crystal, space group, theory, calculated smallest valence-to-conduction band separation at the same k-point [eV], bandgap calculated with spin–orbit coupling (SOC) [eV]
TeS7Cl2, Pnma, r²SCAN+rVV10, 2.36, 2.28